Calculated properties

formula	space group	theory	remark	result
Sr$_{2}$BaGe$_{3}$O$_{9}$	P$\bar{1}$, no. 2	DFT (r2SCAN)	-	stiffness coefficient c$_{11}$ 123 GPa; stiffness coefficient c$_{12}$ 40.3 GPa; stiffness coefficient c$_{13}$ 37.5 GPa; stiffness coefficient c$_{22}$ 128 GPa; stiffness coefficient c$_{23}$ 37.4 GPa; stiffness coefficient c$_{33}$ 145 GPa
tugtupite (AlBeNa$_{4}$Si$_{4}$O$_{12}$Cl)	-	DFT (r2SCAN)	signs depend on the cell's orientation	d$_{14}$ 4.0 pC/N; d$_{15}$ -1.3 pC/N; d$_{31}$ -1.9 pC/N; d$_{36}$ 4.4 pC/N
alpha-tetrathiafulvalene (C$_{6}$H$_{4}$S$_{4}$)	P2$_{1}$/c, no. 14	rVV10	-	lowest optical phonon frequency at Γ (imaginary shown as negative) 40.88 cm-1
CoTi$_{4}$P$_{6}$O$_{24}$	R$\bar{3}$, no. 148	r2SCAN+U	-	magnetic moment per atom 0.1 Bohr magnetons per atom